DFT results

r²SCAN with HSE06's shift predicts that amorphous Ga₈In₂₀S₆₆Se₆ (remark: a learned potential made the glass) has a real part of the refractive index at 1550 nm of 2.348.
r²SCAN with HSE06's shift predicts that amorphous Si37S63 (remark: a learned potential made the glass) has a real part of the refractive index at 1550 nm of 1.877.
r²SCAN with HSE06's shift predicts that amorphous Ga₅S₁₄Se₈₁ (remark: a learned potential made the glass) has a real part of the refractive index at 1550 nm of 2.557.
r²SCAN with HSE06's shift predicts that amorphous Ge₆Se₄₇Si₂₈Te₁₉ (remark: a learned potential made the glass) has a real part of the refractive index at 1550 nm of 2.371.
r²SCAN with HSE06's shift gives amorphous Ge₃₆Te₆₄ (remark: a learned potential made the glass) a real part of the refractive index at 1550 nm of 4.571.
r²SCAN with HSE06's shift predicts that amorphous As₄₂S₅₈ (remark: a learned potential made the glass) has a real part of the refractive index at 1550 nm of 2.474.
r²SCAN with HSE06's shift gives amorphous Ge₀.₅S₀.₃Ga₀.₂ (remark: a learned potential made the glass) a real part of the refractive index at 1550 nm of 3.978.
r²SCAN with HSE06's shift predicts that amorphous Ge33Se57Te10 (remark: a learned potential made the glass) has a real part of the refractive index at 1550 nm of 2.684.
r²SCAN with HSE06's shift predicts that amorphous Ge₉S₇Te₈₄ (remark: a learned potential made the glass) has a real part of the refractive index at 1550 nm of 4.536.
r²SCAN with HSE06's shift predicts that amorphous Ge₅S₆Sb₁₃Te₇₆ (remark: a learned potential made the glass) has a real part of the refractive index at 1550 nm of 4.978.
r²SCAN with HSE06's shift predicts that amorphous Se₀.₄Te₀.₃Ge₀.₂Si₀.₁ (remark: a learned potential made the glass) has a real part of the refractive index at 1550 nm of 2.928.
r²SCAN with HSE06's shift predicts that amorphous As₉Sb₅₅Se₁₉Te₁₇ (remark: a learned potential made the glass) has a real part of the refractive index at 1550 nm of 5.364.
r²SCAN with HSE06's shift gives amorphous Ge₂₅S₂₉Se₄₆ (remark: a learned potential made the glass) a real part of the refractive index at 1550 nm of 2.297.
r²SCAN with HSE06's shift gives amorphous Ge₁₂Se₆₄Te₂₄ (remark: a learned potential made the glass) a real part of the refractive index at 1550 nm of 3.054.
r²SCAN with HSE06's shift predicts that amorphous Ge25Te66Se9 (remark: a learned potential made the glass) has a real part of the refractive index at 1550 nm of 4.249.
r²SCAN with HSE06's shift predicts that amorphous Ag18Ge17Sb17Se48 (remark: a learned potential made the glass) has a real part of the refractive index at 1550 nm of 3.452.
r²SCAN with HSE06's shift gives amorphous Se₀.₈Ge₀.₂ (remark: a learned potential made the glass) a real part of the refractive index at 1550 nm of 2.452.
r²SCAN with HSE06's shift predicts that amorphous Ge₄₃Sb₂₃Se₁₈Te₁₆ (remark: a learned potential made the glass) has a real part of the refractive index at 1550 nm of 4.673.
r²SCAN with HSE06's shift predicts that amorphous Ge₃₅S₃₁Te₃₄ (remark: a learned potential made the glass) has a real part of the refractive index at 1550 nm of 3.264.
r²SCAN with HSE06's shift gives amorphous Ge31Se63Te6 (remark: a learned potential made the glass) a real part of the refractive index at 1550 nm of 2.588.